{"formula": "SrAu₄", "sg": "C2/m, no. 12", "xc": "r2SCAN", "plasma frequency ω_p [eV]": 5.38, "rms Fermi velocity ⟨v_F²⟩^(1/2) [×10⁵ m/s]": 9.18, "interconnect figure of merit ρλ [×10⁻¹⁶ Ω m²]": 16.1, "min. plasma freq. [eV]": 4.89, "largest principal plasma frequency [eV]": 6.12, "ρλ product along the best axis [×10⁻¹⁶ Ω m²]": 12.7}
{"formula": "Ba₇Ru₄O₁₅Br₂", "sg": "R3̄m, no. 166", "xc": "r2SCAN", "plasma frequency ω_p [eV]": 1.18, "rms Fermi velocity ⟨v_F²⟩^(1/2) [×10⁵ m/s]": 3.55, "interconnect figure of merit ρλ [×10⁻¹⁶ Ω m²]": 126, "min. plasma freq. [eV]": 0.00, "largest principal plasma frequency [eV]": 1.44, "ρλ product along the best axis [×10⁻¹⁶ Ω m²]": 84.3}
{"formula": "Nb₂CrSi₂", "sg": "P4/mbm, no. 127", "xc": "r2SCAN", "plasma frequency ω_p [eV]": 2.74, "rms Fermi velocity ⟨v_F²⟩^(1/2) [×10⁵ m/s]": 3.12, "interconnect figure of merit ρλ [×10⁻¹⁶ Ω m²]": 24.6, "min. plasma freq. [eV]": 2.41, "largest principal plasma frequency [eV]": 3.30, "ρλ product along the best axis [×10⁻¹⁶ Ω m²]": 18.9}
{"formula": "Zr₆O", "sg": "P3̄1c, no. 163", "xc": "r2SCAN", "plasma frequency ω_p [eV]": 1.84, "rms Fermi velocity ⟨v_F²⟩^(1/2) [×10⁵ m/s]": 2.55, "interconnect figure of merit ρλ [×10⁻¹⁶ Ω m²]": 39.8, "min. plasma freq. [eV]": 1.60, "largest principal plasma frequency [eV]": 2.25, "ρλ product along the best axis [×10⁻¹⁶ Ω m²]": 26.7}
{"formula": "Ba₂Pd₆BSb", "sg": "R3̄m, no. 166", "xc": "r2SCAN", "plasma frequency ω_p [eV]": 2.48, "rms Fermi velocity ⟨v_F²⟩^(1/2) [×10⁵ m/s]": 3.40, "interconnect figure of merit ρλ [×10⁻¹⁶ Ω m²]": 29.7, "min. plasma freq. [eV]": 2.41, "largest principal plasma frequency [eV]": 2.62, "ρλ product along the best axis [×10⁻¹⁶ Ω m²]": 26.9}
{"formula": "SrAuZn₂Sn", "sg": "Imm2, no. 44", "xc": "r2SCAN", "plasma frequency ω_p [eV]": 5.45, "rms Fermi velocity ⟨v_F²⟩^(1/2) [×10⁵ m/s]": 7.86, "interconnect figure of merit ρλ [×10⁻¹⁶ Ω m²]": 13.6, "min. plasma freq. [eV]": 4.98, "largest principal plasma frequency [eV]": 5.74, "ρλ product along the best axis [×10⁻¹⁶ Ω m²]": 11.9}
{"formula": "Hf₃S₄", "sg": "Cmmm, no. 65", "xc": "r2SCAN", "plasma frequency ω_p [eV]": 5.35, "rms Fermi velocity ⟨v_F²⟩^(1/2) [×10⁵ m/s]": 7.15, "interconnect figure of merit ρλ [×10⁻¹⁶ Ω m²]": 13.4, "min. plasma freq. [eV]": 4.91, "largest principal plasma frequency [eV]": 6.12, "ρλ product along the best axis [×10⁻¹⁶ Ω m²]": 10.8}
{"formula": "MoPt6Au", "sg": "P4/mmm", "xc": "r2SCAN", "plasma frequency ω_p [eV]": 4.06, "rms Fermi velocity ⟨v_F²⟩^(1/2) [×10⁵ m/s]": 3.40, "interconnect figure of merit ρλ [×10⁻¹⁶ Ω m²]": 11.5, "min. plasma freq. [eV]": 2.37, "largest principal plasma frequency [eV]": 4.68, "ρλ product along the best axis [×10⁻¹⁶ Ω m²]": 8.75}
{"formula": "Sn2SbAs", "sg": "R3m", "xc": "r²SCAN+rVV10", "plasma frequency ω_p [eV]": 5.92, "rms Fermi velocity ⟨v_F²⟩^(1/2) [×10⁵ m/s]": 9.28, "interconnect figure of merit ρλ [×10⁻¹⁶ Ω m²]": 14.2, "min. plasma freq. [eV]": 5.30, "largest principal plasma frequency [eV]": 7.00, "ρλ product along the best axis [×10⁻¹⁶ Ω m²]": 11.3}
{"formula": "RbPtNpS₃", "sg": "Cmcm, no. 63", "xc": "r²SCAN+rVV10", "plasma frequency ω_p [eV]": 1.45, "rms Fermi velocity ⟨v_F²⟩^(1/2) [×10⁵ m/s]": 2.74, "interconnect figure of merit ρλ [×10⁻¹⁶ Ω m²]": 68.3, "min. plasma freq. [eV]": 0.04, "largest principal plasma frequency [eV]": 2.37, "ρλ product along the best axis [×10⁻¹⁶ Ω m²]": 25.9}
{"formula": "ScHf₅Zr₆", "sg": "Cmmm, no. 65", "xc": "r2SCAN", "plasma frequency ω_p [eV]": 4.27, "rms Fermi velocity ⟨v_F²⟩^(1/2) [×10⁵ m/s]": 3.36, "interconnect figure of merit ρλ [×10⁻¹⁶ Ω m²]": 9.91, "min. plasma freq. [eV]": 4.22, "largest principal plasma frequency [eV]": 4.35, "ρλ product along the best axis [×10⁻¹⁶ Ω m²]": 9.46}
{"formula": "LaCuAu", "sg": "P-6m2", "xc": "r2SCAN", "plasma frequency ω_p [eV]": 5.00, "rms Fermi velocity ⟨v_F²⟩^(1/2) [×10⁵ m/s]": 6.03, "interconnect figure of merit ρλ [×10⁻¹⁶ Ω m²]": 12.5, "min. plasma freq. [eV]": 4.20, "largest principal plasma frequency [eV]": 5.35, "ρλ product along the best axis [×10⁻¹⁶ Ω m²]": 11.1}
{"formula": "BaZn₂Al₄", "sg": "Cmmm, no. 65", "xc": "r2SCAN", "plasma frequency ω_p [eV]": 5.77, "rms Fermi velocity ⟨v_F²⟩^(1/2) [×10⁵ m/s]": 8.14, "interconnect figure of merit ρλ [×10⁻¹⁶ Ω m²]": 13.2, "min. plasma freq. [eV]": 3.89, "largest principal plasma frequency [eV]": 6.61, "ρλ product along the best axis [×10⁻¹⁶ Ω m²]": 10.5}
{"formula": "Ta₄NbIn", "sg": "C2/m, no. 12", "xc": "r2SCAN", "plasma frequency ω_p [eV]": 3.46, "rms Fermi velocity ⟨v_F²⟩^(1/2) [×10⁵ m/s]": 3.49, "interconnect figure of merit ρλ [×10⁻¹⁶ Ω m²]": 15.7, "min. plasma freq. [eV]": 2.80, "largest principal plasma frequency [eV]": 4.13, "ρλ product along the best axis [×10⁻¹⁶ Ω m²]": 11.3}
{"formula": "Sr₂Cu₆P₅", "sg": "I4/mmm, no. 139", "xc": "r2SCAN", "plasma frequency ω_p [eV]": 3.05, "rms Fermi velocity ⟨v_F²⟩^(1/2) [×10⁵ m/s]": 5.48, "interconnect figure of merit ρλ [×10⁻¹⁶ Ω m²]": 30.6, "min. plasma freq. [eV]": 2.61, "largest principal plasma frequency [eV]": 3.25, "ρλ product along the best axis [×10⁻¹⁶ Ω m²]": 27.3}
{"formula": "Ba₈PdPt₄", "sg": "Cm, no. 8", "xc": "r2SCAN", "plasma frequency ω_p [eV]": 1.84, "rms Fermi velocity ⟨v_F²⟩^(1/2) [×10⁵ m/s]": 3.07, "interconnect figure of merit ρλ [×10⁻¹⁶ Ω m²]": 48.0, "min. plasma freq. [eV]": 1.52, "largest principal plasma frequency [eV]": 2.32, "ρλ product along the best axis [×10⁻¹⁶ Ω m²]": 31.2}
{"formula": "Nb₃V₈W", "sg": "P3m1, no. 156", "xc": "r2SCAN", "plasma frequency ω_p [eV]": 2.94, "rms Fermi velocity ⟨v_F²⟩^(1/2) [×10⁵ m/s]": 2.89, "interconnect figure of merit ρλ [×10⁻¹⁶ Ω m²]": 17.5, "min. plasma freq. [eV]": 2.09, "largest principal plasma frequency [eV]": 3.28, "ρλ product along the best axis [×10⁻¹⁶ Ω m²]": 14.2}
{"formula": "Th2Re2Si2C", "sg": "C2/m", "xc": "r2SCAN", "plasma frequency ω_p [eV]": 1.64, "rms Fermi velocity ⟨v_F²⟩^(1/2) [×10⁵ m/s]": 2.66, "interconnect figure of merit ρλ [×10⁻¹⁶ Ω m²]": 54.1, "min. plasma freq. [eV]": 1.45, "largest principal plasma frequency [eV]": 1.97, "ρλ product along the best axis [×10⁻¹⁶ Ω m²]": 37.2}
{"formula": "Ru₂Ir₃Zn", "sg": "P4/mmm, no. 123", "xc": "r2SCAN", "plasma frequency ω_p [eV]": 6.78, "rms Fermi velocity ⟨v_F²⟩^(1/2) [×10⁵ m/s]": 6.20, "interconnect figure of merit ρλ [×10⁻¹⁶ Ω m²]": 7.09, "min. plasma freq. [eV]": 5.15, "largest principal plasma frequency [eV]": 7.47, "ρλ product along the best axis [×10⁻¹⁶ Ω m²]": 5.85}
{"formula": "MgNi₂Si", "sg": "Pnma, no. 62", "xc": "r2SCAN", "plasma frequency ω_p [eV]": 3.58, "rms Fermi velocity ⟨v_F²⟩^(1/2) [×10⁵ m/s]": 4.24, "interconnect figure of merit ρλ [×10⁻¹⁶ Ω m²]": 17.1, "min. plasma freq. [eV]": 2.82, "largest principal plasma frequency [eV]": 4.05, "ρλ product along the best axis [×10⁻¹⁶ Ω m²]": 13.8}
{"formula": "ScRhGe", "sg": "Ima2, no. 46", "xc": "r2SCAN", "plasma frequency ω_p [eV]": 3.09, "rms Fermi velocity ⟨v_F²⟩^(1/2) [×10⁵ m/s]": 3.72, "interconnect figure of merit ρλ [×10⁻¹⁶ Ω m²]": 20.7, "min. plasma freq. [eV]": 1.00, "largest principal plasma frequency [eV]": 5.09, "ρλ product along the best axis [×10⁻¹⁶ Ω m²]": 7.98}
{"formula": "SrRhPd2Ga4", "sg": "R-3m", "xc": "r2SCAN", "plasma frequency ω_p [eV]": 4.73, "rms Fermi velocity ⟨v_F²⟩^(1/2) [×10⁵ m/s]": 6.19, "interconnect figure of merit ρλ [×10⁻¹⁶ Ω m²]": 14.9, "min. plasma freq. [eV]": 2.58, "largest principal plasma frequency [eV]": 5.50, "ρλ product along the best axis [×10⁻¹⁶ Ω m²]": 11.4}
{"formula": "Remeika phase La₃Co₄Sn₁₃", "xc": "r2SCAN", "plasma frequency ω_p [eV]": 1.84, "rms Fermi velocity ⟨v_F²⟩^(1/2) [×10⁵ m/s]": 2.78, "interconnect figure of merit ρλ [×10⁻¹⁶ Ω m²]": 44.7}
{"formula": "CaY4Pt5", "sg": "P4/mmm", "xc": "r2SCAN", "plasma frequency ω_p [eV]": 6.14, "rms Fermi velocity ⟨v_F²⟩^(1/2) [×10⁵ m/s]": 8.06, "interconnect figure of merit ρλ [×10⁻¹⁶ Ω m²]": 10.9, "min. plasma freq. [eV]": 5.98, "largest principal plasma frequency [eV]": 6.22, "ρλ product along the best axis [×10⁻¹⁶ Ω m²]": 10.3}
{"formula": "Ni₅GaS", "sg": "P4/mmm, no. 123", "xc": "r2SCAN", "plasma frequency ω_p [eV]": 2.89, "rms Fermi velocity ⟨v_F²⟩^(1/2) [×10⁵ m/s]": 2.54, "interconnect figure of merit ρλ [×10⁻¹⁶ Ω m²]": 16.7, "min. plasma freq. [eV]": 2.80, "largest principal plasma frequency [eV]": 2.93, "ρλ product along the best axis [×10⁻¹⁶ Ω m²]": 15.6}
{"formula": "La8IrIn2", "sg": "C2/m", "xc": "r2SCAN", "plasma frequency ω_p [eV]": 2.30, "rms Fermi velocity ⟨v_F²⟩^(1/2) [×10⁵ m/s]": 2.61, "interconnect figure of merit ρλ [×10⁻¹⁶ Ω m²]": 25.9, "min. plasma freq. [eV]": 1.82, "largest principal plasma frequency [eV]": 2.75, "ρλ product along the best axis [×10⁻¹⁶ Ω m²]": 19.0}
{"formula": "orthorhombic perovskite lanthanum manganite", "xc": "r²SCAN+U", "plasma frequency ω_p [eV]": 2.68, "rms Fermi velocity ⟨v_F²⟩^(1/2) [×10⁵ m/s]": 5.64, "interconnect figure of merit ρλ [×10⁻¹⁶ Ω m²]": 41.1, "min. plasma freq. [eV]": 2.65, "largest principal plasma frequency [eV]": 2.69, "ρλ product along the best axis [×10⁻¹⁶ Ω m²]": 39.4}
{"formula": "Ca2Rh2B", "sg": "C2/c", "xc": "r2SCAN", "plasma frequency ω_p [eV]": 3.05, "rms Fermi velocity ⟨v_F²⟩^(1/2) [×10⁵ m/s]": 4.68, "interconnect figure of merit ρλ [×10⁻¹⁶ Ω m²]": 26.2, "min. plasma freq. [eV]": 2.44, "largest principal plasma frequency [eV]": 3.89, "ρλ product along the best axis [×10⁻¹⁶ Ω m²]": 17.1}
{"formula": "SrYNi2Ge4", "sg": "Amm2", "xc": "r2SCAN", "plasma frequency ω_p [eV]": 4.67, "rms Fermi velocity ⟨v_F²⟩^(1/2) [×10⁵ m/s]": 6.44, "interconnect figure of merit ρλ [×10⁻¹⁶ Ω m²]": 15.0, "min. plasma freq. [eV]": 3.37, "largest principal plasma frequency [eV]": 5.45, "ρλ product along the best axis [×10⁻¹⁶ Ω m²]": 10.9}
{"formula": "Sc₃Zr₃IrTe₂", "sg": "P6̄2m, no. 189", "xc": "r2SCAN", "plasma frequency ω_p [eV]": 2.79, "rms Fermi velocity ⟨v_F²⟩^(1/2) [×10⁵ m/s]": 2.55, "interconnect figure of merit ρλ [×10⁻¹⁶ Ω m²]": 19.9, "min. plasma freq. [eV]": 1.43, "largest principal plasma frequency [eV]": 4.39, "ρλ product along the best axis [×10⁻¹⁶ Ω m²]": 8.97}
{"formula": "Y₅ScPd₆", "sg": "Immm, no. 71", "xc": "r2SCAN", "plasma frequency ω_p [eV]": 5.70, "rms Fermi velocity ⟨v_F²⟩^(1/2) [×10⁵ m/s]": 6.71, "interconnect figure of merit ρλ [×10⁻¹⁶ Ω m²]": 10.6, "min. plasma freq. [eV]": 5.34, "largest principal plasma frequency [eV]": 5.96, "ρλ product along the best axis [×10⁻¹⁶ Ω m²]": 9.69}
{"formula": "Mn₂Fe₃Al₃", "sg": "Immm, no. 71", "xc": "r2SCAN", "plasma frequency ω_p [eV]": 2.24, "rms Fermi velocity ⟨v_F²⟩^(1/2) [×10⁵ m/s]": 2.26, "interconnect figure of merit ρλ [×10⁻¹⁶ Ω m²]": 24.3, "min. plasma freq. [eV]": 1.63, "largest principal plasma frequency [eV]": 2.91, "ρλ product along the best axis [×10⁻¹⁶ Ω m²]": 15.3}